{"formula": "K2PbBe2F8", "sg": "R-3m", "xc": "BSE on r2SCAN", "beryllium K-edge XANES linear dichroic signal [Mb]": 3.37, "Bethe-Salpeter exciton binding energy Eb of the first Be 1s absorption peak [eV]": -2.0}